Q: What does r2SCAN+rVV10 give for In3AlSb4 [P-43m]?
A: The isochoric heat capacity CV at T = 50 K is 84.0 J/(mol K), the isochoric heat capacity CV at T = 100 K is 142.4 J/(mol K), the isochoric heat capacity CV at T = 200 K is 180.8 J/(mol K), the isochoric heat capacity CV at T = 298 K is 190.4 J/(mol K), the isochoric heat capacity CV at T = 600 K is 196.8 J/(mol K) and the isochoric heat capacity CV at T = 1000 K is 198.4 J/(mol K).

Measurements on NaBH4 (Fm-3m) find a heat capacity of 20.67 cal/(mol K) (298 K).
Task: estimate the r²SCAN result for NaBH4 [P42/nmc].
Answer: isochoric heat capacity CV at T = 50 K 14.4 J/(mol K), isochoric heat capacity CV at T = 100 K 36.6 J/(mol K), isochoric heat capacity CV at T = 200 K 59.4 J/(mol K), isochoric heat capacity CV at T = 298 K 70.8 J/(mol K), isochoric heat capacity CV at T = 600 K 97.8 J/(mol K) and isochoric heat capacity CV at T = 1000 K 120.0 J/(mol K)

Q: What does r2SCAN+rVV10 give for Zr2Se3S [Pmn21]?
A: The isochoric heat capacity CV at T = 50 K is 43.8 J/(mol K), the isochoric heat capacity CV at T = 100 K is 95.4 J/(mol K), the isochoric heat capacity CV at T = 200 K is 131.4 J/(mol K), the isochoric heat capacity CV at T = 298 K is 141.0 J/(mol K), the isochoric heat capacity CV at T = 600 K is 147.6 J/(mol K) and the isochoric heat capacity CV at T = 1000 K is 148.8 J/(mol K).

Task: estimate the r²SCAN result for Pr2(C2O4)(HPO3)2·4H2O [P-1].
Answer: isochoric heat capacity CV at T = 50 K 93 J/(mol K), isochoric heat capacity CV at T = 100 K 201 J/(mol K), isochoric heat capacity CV at T = 200 K 330 J/(mol K), isochoric heat capacity CV at T = 298 K 414 J/(mol K), isochoric heat capacity CV at T = 600 K 552 J/(mol K) and isochoric heat capacity CV at T = 1000 K 630 J/(mol K)

Task: estimate the r2SCAN+rVV10 result for MgC2S2O6F6 [R-3].
Answer: isochoric heat capacity CV at T = 50 K 66 J/(mol K), isochoric heat capacity CV at T = 100 K 126 J/(mol K), isochoric heat capacity CV at T = 200 K 209 J/(mol K), isochoric heat capacity CV at T = 298 K 265 J/(mol K), isochoric heat capacity CV at T = 600 K 355 J/(mol K) and isochoric heat capacity CV at T = 1000 K 394 J/(mol K)

Q: What does r2SCAN+rVV10 give for CsNdS2 [P63/mmc]?
A: The isochoric heat capacity CV at T = 50 K is 37.6 J/(mol K), the isochoric heat capacity CV at T = 100 K is 68.4 J/(mol K), the isochoric heat capacity CV at T = 200 K is 89.2 J/(mol K), the isochoric heat capacity CV at T = 298 K is 94.8 J/(mol K), the isochoric heat capacity CV at T = 600 K is 98.4 J/(mol K) and the isochoric heat capacity CV at T = 1000 K is 99.2 J/(mol K).

Q: What does r²SCAN give for YbCu2 [Imma]?
A: The isochoric heat capacity CV at T = 50 K is 33.0 J/(mol K), the isochoric heat capacity CV at T = 100 K is 58.2 J/(mol K), the isochoric heat capacity CV at T = 200 K is 69.9 J/(mol K), the isochoric heat capacity CV at T = 298 K is 72.6 J/(mol K), the isochoric heat capacity CV at T = 600 K is 74.4 J/(mol K) and the isochoric heat capacity CV at T = 1000 K is 74.7 J/(mol K).

Q: What does r2SCAN+rVV10 give for NiGa2S4 [P-3m1]?
A: The isochoric heat capacity CV at T = 50 K is 31.5 J/(mol K), the isochoric heat capacity CV at T = 100 K is 81.9 J/(mol K), the isochoric heat capacity CV at T = 200 K is 135.8 J/(mol K), the isochoric heat capacity CV at T = 298 K is 154.7 J/(mol K), the isochoric heat capacity CV at T = 600 K is 169.4 J/(mol K) and the isochoric heat capacity CV at T = 1000 K is 172.9 J/(mol K).

Task: estimate the r²SCAN result for Eu(OH)3 [P63/m] (remark: Force constants that were fitted to randomly displaced supercells do give a clearly imaginary mode, which these waves may have missed).
Answer: isochoric heat capacity CV at T = 50 K 16.1 J/(mol K), isochoric heat capacity CV at T = 100 K 45.5 J/(mol K), isochoric heat capacity CV at T = 200 K 89.6 J/(mol K), isochoric heat capacity CV at T = 298 K 112.7 J/(mol K), isochoric heat capacity CV at T = 600 K 137.9 J/(mol K) and isochoric heat capacity CV at T = 1000 K 148.4 J/(mol K)

Q: What does r2SCAN+rVV10 give for PtP2O6F2 [P-3]?
A: The isochoric heat capacity CV at T = 50 K is 26 J/(mol K), the isochoric heat capacity CV at T = 100 K is 70 J/(mol K), the isochoric heat capacity CV at T = 200 K is 135 J/(mol K), the isochoric heat capacity CV at T = 298 K is 176 J/(mol K), the isochoric heat capacity CV at T = 600 K is 235 J/(mol K) and the isochoric heat capacity CV at T = 1000 K is 258 J/(mol K).

Q: What does r²SCAN give for SmZrF7 [P21/c]?
A: The isochoric heat capacity CV at T = 50 K is 45.9 J/(mol K), the isochoric heat capacity CV at T = 100 K is 106.2 J/(mol K), the isochoric heat capacity CV at T = 200 K is 166.5 J/(mol K), the isochoric heat capacity CV at T = 298 K is 191.7 J/(mol K), the isochoric heat capacity CV at T = 600 K is 215.1 J/(mol K) and the isochoric heat capacity CV at T = 1000 K is 220.5 J/(mol K).

Task: estimate the r²SCAN result for YBi2InO6 [P21/c].
Answer: isochoric heat capacity CV at T = 50 K 49 J/(mol K), isochoric heat capacity CV at T = 100 K 108 J/(mol K), isochoric heat capacity CV at T = 200 K 180 J/(mol K), isochoric heat capacity CV at T = 298 K 211 J/(mol K), isochoric heat capacity CV at T = 600 K 238 J/(mol K) and isochoric heat capacity CV at T = 1000 K 245 J/(mol K)

When PbTe (Fm-3m) is measured, the heat capacity is 50.5 J/(mol K) (298 K).
Q: What does r2SCAN+rVV10 give for rock-salt PbTe [Fm-3m]?
A: The isochoric heat capacity CV at T = 50 K is 36.0 J/(mol K), the isochoric heat capacity CV at T = 100 K is 45.6 J/(mol K), the isochoric heat capacity CV at T = 200 K is 48.8 J/(mol K), the isochoric heat capacity CV at T = 298 K is 49.4 J/(mol K), the isochoric heat capacity CV at T = 600 K is 49.8 J/(mol K) and the isochoric heat capacity CV at T = 1000 K is 49.8 J/(mol K).

Task: estimate the r2SCAN+rVV10 result for CrGeSe3 [R-3].
Answer: isochoric heat capacity CV at T = 50 K 34.0 J/(mol K), isochoric heat capacity CV at T = 100 K 75.5 J/(mol K), isochoric heat capacity CV at T = 200 K 107.5 J/(mol K), isochoric heat capacity CV at T = 298 K 116.5 J/(mol K), isochoric heat capacity CV at T = 600 K 122.5 J/(mol K) and isochoric heat capacity CV at T = 1000 K 124.0 J/(mol K)

Q: What does r²SCAN give for Y(ClO4)3 [P63/m]?
A: The isochoric heat capacity CV at T = 50 K is 64 J/(mol K), the isochoric heat capacity CV at T = 100 K is 128 J/(mol K), the isochoric heat capacity CV at T = 200 K is 202 J/(mol K), the isochoric heat capacity CV at T = 298 K is 253 J/(mol K), the isochoric heat capacity CV at T = 600 K is 338 J/(mol K) and the isochoric heat capacity CV at T = 1000 K is 373 J/(mol K).

Q: What does r²SCAN give for CaZr(SO4)3 [R3c]?
A: The isochoric heat capacity CV at T = 50 K is 68 J/(mol K), the isochoric heat capacity CV at T = 100 K is 134 J/(mol K), the isochoric heat capacity CV at T = 200 K is 218 J/(mol K), the isochoric heat capacity CV at T = 298 K is 274 J/(mol K), the isochoric heat capacity CV at T = 600 K is 360 J/(mol K) and the isochoric heat capacity CV at T = 1000 K is 398 J/(mol K).

Q: What does r2SCAN+rVV10 give for TlCu(CO3)(OH) [P63/m]?
A: The isochoric heat capacity CV at T = 50 K is 40.8 J/(mol K), the isochoric heat capacity CV at T = 100 K is 72.0 J/(mol K), the isochoric heat capacity CV at T = 200 K is 107.2 J/(mol K), the isochoric heat capacity CV at T = 298 K is 129.6 J/(mol K), the isochoric heat capacity CV at T = 600 K is 164.8 J/(mol K) and the isochoric heat capacity CV at T = 1000 K is 180.8 J/(mol K).

Q: What does r²SCAN give for Bi(SeO3)Cl [P212121]?
A: The isochoric heat capacity CV at T = 50 K is 39.6 J/(mol K), the isochoric heat capacity CV at T = 100 K is 73.2 J/(mol K), the isochoric heat capacity CV at T = 200 K is 106.2 J/(mol K), the isochoric heat capacity CV at T = 298 K is 123.0 J/(mol K), the isochoric heat capacity CV at T = 600 K is 141.0 J/(mol K) and the isochoric heat capacity CV at T = 1000 K is 146.4 J/(mol K).

Q: What does r²SCAN give for Co5FeS8 [F-43m]?
A: The isochoric heat capacity CV at T = 50 K is 34 J/(mol K), the isochoric heat capacity CV at T = 100 K is 127 J/(mol K), the isochoric heat capacity CV at T = 200 K is 255 J/(mol K), the isochoric heat capacity CV at T = 298 K is 301 J/(mol K), the isochoric heat capacity CV at T = 600 K is 336 J/(mol K) and the isochoric heat capacity CV at T = 1000 K is 344 J/(mol K).

Task: estimate the r²SCAN result for SrPdWO6 [P312].
Answer: isochoric heat capacity CV at T = 50 K 33.3 J/(mol K), isochoric heat capacity CV at T = 100 K 74.7 J/(mol K), isochoric heat capacity CV at T = 200 K 134.1 J/(mol K), isochoric heat capacity CV at T = 298 K 169.2 J/(mol K), isochoric heat capacity CV at T = 600 K 207.0 J/(mol K) and isochoric heat capacity CV at T = 1000 K 217.8 J/(mol K)

Task: estimate the r²SCAN result for KV2SbO8 [Pnma].
Answer: isochoric heat capacity CV at T = 50 K 47 J/(mol K), isochoric heat capacity CV at T = 100 K 106 J/(mol K), isochoric heat capacity CV at T = 200 K 180 J/(mol K), isochoric heat capacity CV at T = 298 K 220 J/(mol K), isochoric heat capacity CV at T = 600 K 270 J/(mol K) and isochoric heat capacity CV at T = 1000 K 288 J/(mol K)

Q: What does r²SCAN give for langasite-type La3Ga5ZrO14?
A: The isochoric heat capacity CV at T = 50 K is 85 J/(mol K), the isochoric heat capacity CV at T = 100 K is 205 J/(mol K), the isochoric heat capacity CV at T = 200 K is 361 J/(mol K), the isochoric heat capacity CV at T = 298 K is 444 J/(mol K), the isochoric heat capacity CV at T = 600 K is 534 J/(mol K) and the isochoric heat capacity CV at T = 1000 K is 559 J/(mol K).

Task: estimate the r²SCAN result for K3Tm(PO4)2 [P21/m].
Answer: isochoric heat capacity CV at T = 50 K 55 J/(mol K), isochoric heat capacity CV at T = 100 K 132 J/(mol K), isochoric heat capacity CV at T = 200 K 209 J/(mol K), isochoric heat capacity CV at T = 298 K 252 J/(mol K), isochoric heat capacity CV at T = 600 K 311 J/(mol K) and isochoric heat capacity CV at T = 1000 K 333 J/(mol K)

Q: What does r²SCAN give for InAlO2 [R-3m]?
A: The isochoric heat capacity CV at T = 50 K is 10.4 J/(mol K), the isochoric heat capacity CV at T = 100 K is 26.8 J/(mol K), the isochoric heat capacity CV at T = 200 K is 56.8 J/(mol K), the isochoric heat capacity CV at T = 298 K is 74.4 J/(mol K), the isochoric heat capacity CV at T = 600 K is 92.0 J/(mol K) and the isochoric heat capacity CV at T = 1000 K is 96.8 J/(mol K).